Simulation summary

| Formula | Space group | Method | Volume of the unit cell [Å³] | Number of atoms in the cell | Volume per atom [Å³] |
|---|---|---|---|---|---|
| V5Sn | Cmmm | PET-OMAD-S (machine-learned potential) | 169.6 | 12 | 14.13 |